DFT results

r2SCAN with HSE06 band edges predicts that a substitutional nitrogen impurity at the sulfur site in Be1 S5 Zn4 (I-4m2, No. 119) (Wyckoff position 4f (0, 0.5, 0.04), growth conditions most favorable for the defect) has a formation energy (charge +1, Fermi level at VBM) of 3.16 eV, a formation energy (charge 0, Fermi level at VBM) of 3.27 eV and a formation energy (charge -1, Fermi level at VBM) of 3.47 eV. r2SCAN+rVV10 with HSE06 band edges gives a substitutional chromium impurity at the arsenic site in orpiment (arsenic trisulfide) (Wyckoff site 4e at 0.38, 0.18, 0.01, growth conditions giving the lowest defect formation energy) a formation energy (charge -3, Fermi level at VBM) of 10.07 eV. r2SCAN with HSE06 band edges predicts that a substitutional tantalum impurity at the titanium site in barium tetratitanate (Pmmn, No. 59) (Wyckoff site 4e at 0.25, 0.63, 0.25, growth conditions giving the lowest defect formation energy) (remark: further charges may be stable) has a formation energy (charge +1, Fermi level at VBM) of -3.55 eV. r2SCAN with HSE06 band edges gives a substitutional holmium impurity at the lithium site in ilmenite-type lithium niobate (under the most favorable growth conditions for the defect) (remark: further charges may be stable) a formation energy (charge +2, Fermi level at VBM) of -6.93 eV. r2SCAN+rVV10 with HSE06 band edges predicts that a native bromine interstitial in Br6 Sr1 Th1 (Pmma, No. 51) (under the most favorable growth conditions for the defect) has a formation energy (charge +1, Fermi level at VBM) of 1.43 eV, a formation energy (charge 0, Fermi level at VBM) of 3.19 eV and a formation energy (charge -1, Fermi level at VBM) of 5.39 eV. r2SCAN+rVV10 with HSE06 band edges gives a fluorine monovacancy in niobium oxytrifluoride (Cmcm, No. 63) (8g position, fractional coordinates 0.22, 0.29, 0.25, growth environment where the defect forms most readily) (remark: further charges may be stable) a formation energy (charge +1, Fermi level at VBM) of -3.47 eV. r2SCAN+rVV10 with HSE06 band edges predicts that an arsenic monovacancy in As1 Ca1 (P-62m, No. 189) (Wyckoff position 4h (1/3, 2/3, 0.22), at the chemical potential limit that most favours the defect) has a formation energy (charge +1, Fermi level at VBM) of 0.30 eV, a formation energy (charge 0, Fermi level at VBM) of 0.62 eV and a formation energy (charge -1, Fermi level at VBM) of 1.05 eV. r2SCAN with HSE06 band edges gives a hydrogen interstitial in F6 In1 Y1 (Fm-3m, No. 225) (under the most favorable growth conditions for the defect) a formation energy (charge +1, Fermi level at VBM) of -3.30 eV, a formation energy (charge 0, Fermi level at VBM) of 3.19 eV and a formation energy (charge -1, Fermi level at VBM) of 8.44 eV. r2SCAN with HSE06 band edges gives a substitutional fluorine impurity at the sulfur site in Cu2 S3 Si1 (Cmc2_1, No. 36) (under growth conditions most conducive to the defect, on the 4a site at (0, 0.34, 0.84)) a formation energy (charge +1, Fermi level at VBM) of 1.33 eV, a formation energy (charge 0, Fermi level at VBM) of 2.09 eV and a formation energy (charge -1, Fermi level at VBM) of 2.85 eV. r2SCAN+rVV10 with HSE06 band edges gives Tb on La's site in SrLaSbTe (R3m) (in the growth that favours it most) a formation energy (charge 0, Fermi level at VBM) of 0.20 eV. r2SCAN with HSE06 band edges gives Al on Si's site in La3CuSiS7 (P63) (in the growth that favours it most) (remark: further charges may be stable) a formation energy (charge +1, Fermi level at VBM) of 0.69 eV, a formation energy (charge 0, Fermi level at VBM) of 0.34 eV and a formation energy (charge -1, Fermi level at VBM) of 0.79 eV. r2SCAN with HSE06 band edges predicts that a substitutional lithium impurity at the zinc site in wurtzite-stannite Ag2ZnSiS4 (under the most favorable growth conditions for the defect) (remark: further charges may be stable) has a formation energy (charge +1, Fermi level at VBM) of 1.35 eV and a formation energy (charge -1, Fermi level at VBM) of 0.93 eV. r2SCAN with HSE06 band edges predicts that Ge on Zn's site in wurtzite-stannite Cu2ZnGeS4 (Pmn21) (in the growth that favours it most) (remark: further charges may be stable) has a formation energy (charge +2, Fermi level at VBM) of 0.16 eV, a formation energy (charge +1, Fermi level at VBM) of 0.49 eV and a formation energy (charge 0, Fermi level at VBM) of 1.01 eV. r2SCAN with HSE06 band edges predicts that an indium-on-aluminum antisite in Al1 In1 O3 (P6_3/mmc, No. 194) (under the most favorable growth conditions for the defect) has a formation energy (charge 0, Fermi level at VBM) of 0.48 eV. r2SCAN with HSE06 band edges gives interstitial N in wurtzite-derived Mg2SbN3 (Cmc21) (in equilibrium with the phases into which the crystal would decompose) (remark: further charges may be stable) a formation energy (charge +1, Fermi level at VBM) of 2.31 eV, a formation energy (charge 0, Fermi level at VBM) of 3.39 eV and a formation energy (charge -1, Fermi level at VBM) of 5.81 eV. r2SCAN with HSE06 band edges predicts that a native tellurium interstitial in O12 Sc6 Te1 (R-3, No. 148) (under the most favorable growth conditions for the defect) (remark: further charges may be stable) has a formation energy (charge +6, Fermi level at VBM) of -7.70 eV and a formation energy (charge +2, Fermi level at VBM) of 1.30 eV. r2SCAN with HSE06 band edges predicts that a substitutional nitrogen impurity at the oxygen site in columbite-type magnesium metavanadate (8d (0.25, 0.36, 0.4), at the defect's most favourable chemical potentials) (remark: further charges may be stable) has a formation energy (charge +3, Fermi level at VBM) of -0.40 eV, a formation energy (charge +2, Fermi level at VBM) of 0.77 eV, a formation energy (charge +1, Fermi level at VBM) of 2.23 eV, a formation energy (charge 0, Fermi level at VBM) of 4.20 eV and a formation energy (charge -1, Fermi level at VBM) of 6.00 eV. r2SCAN with HSE06 band edges predicts that a neodymium-on-molybdenum antisite in β-RbNdMo2O8 (under the most favorable growth conditions for the defect) has a formation energy (charge -3, Fermi level at VBM) of 14.50 eV. r2SCAN+rVV10 with HSE06 band edges gives a substitutional lithium impurity at the cadmium site in stannite Cu2CdSiTe4 (under the most favorable growth conditions for the defect) a formation energy (charge 0, Fermi level at VBM) of 0.54 eV and a formation energy (charge -1, Fermi level at VBM) of 0.57 eV. r2SCAN with HSE06 band edges predicts that a substitutional boron impurity at the silicon site in silicon carbide (P3m1, No. 156) (growth environment in which the defect forms most readily, lattice site 1b (1/3, 2/3, 0.2)) (remark: further charges may be stable) has a formation energy (charge 0, Fermi level at VBM) of 2.52 eV and a formation energy (charge -1, Fermi level at VBM) of 2.92 eV. r2SCAN with HSE06 band edges predicts that Ba on K's site in KZr(HPO4)(PO4) (P2/c) (site 2e at 0 0.02 0.25, in the growth that favours it most) (remark: further charges may be stable) has a formation energy (charge +1, Fermi level at VBM) of -2.53 eV and a formation energy (charge 0, Fermi level at VBM) of 2.32 eV. r2SCAN with HSE06 band edges predicts that a native oxygen interstitial in orthorhombic barium indate (under the most favorable growth conditions for the defect) (remark: further charges may be stable) has a formation energy (charge -1, Fermi level at VBM) of 1.92 eV and a formation energy (charge -2, Fermi level at VBM) of 2.93 eV. r2SCAN with HSE06 band edges gives a hydrogen interstitial in Cd1 Cu2 Ge1 S2 Te2 (C2, No. 5) (under the most favorable growth conditions for the defect) a formation energy (charge +1, Fermi level at VBM) of 1.01 eV, a formation energy (charge 0, Fermi level at VBM) of 1.92 eV and a formation energy (charge -1, Fermi level at VBM) of 2.99 eV. r2SCAN with HSE06 band edges predicts that a nitrogen monovacancy in N5 Si3 Y1 (P2_12_12_1, No. 19) (under growth conditions most conducive to the defect, on the 4a site at (0.18, 0.7, 0.7)) (remark: further charges may be stable) has a formation energy (charge -3, Fermi level at VBM) of 15.67 eV.